1. ordered CdSe₀.₅Te₀.₅ [P3m1]: SCAN volume of the unit cell 125.9 Å³, number of atoms in the cell 4, volume per atom 31.47 Å³
2. CdSnO3 [C2/m]: SevenNet-l3i5 (machine-learned potential) unit cell volume (Z = 4) 286.0 Å³, volume per atom 14.30 Å³
3. Rb2TiWN4 [I-4]: PET-OMat-S (machine-learned potential) conventional cell volume (16 atoms) 307.3 Å³
4. AgTaO₃ [R-3c]: PBE unit cell volume (hexagonal axes, 30 atoms) 373.6 Å³, volume per atom 12.45 Å³
5. BaZnCdGa₂ [Imm2]: r2SCAN cell volume (Z = 2) 235.5 Å³
6. Ba₃SnO₅ [P4/mmm]: BEEF-vdW conventional cell volume (9 atoms) 165.2 Å³
7. Ta₃W₂V [P4/mmm]: HSE03 conventional cell volume 98.88 Å³, number of atoms in the cell 6
8. Ti₃Ir₂PtGa₃ [P-62m]: r2SCAN cell volume (Z = 1) 137.0 Å³
9. ordered Ge₀.₇₅Sn₀.₂₅ [P3m1]: PET-MAD-S 1.6 (machine-learned potential) unit cell volume 104.5 Å³, number of atoms in the cell 4, volume per atom 26.14 Å³
10. BaTi2PdAs4 [Pbcm]: r2SCAN cell volume V (Z = 4) 702.4 Å³
11. CuAgSi₂N₂O₂ [Pm]: r2SCAN volume of the conventional unit cell (8 atoms) 104.5 Å³
12. TiSeTe [P3m1]: optB88-vdW volume of the unit cell 76.83 Å³, number of formula units Z 1, volume per atom 25.61 Å³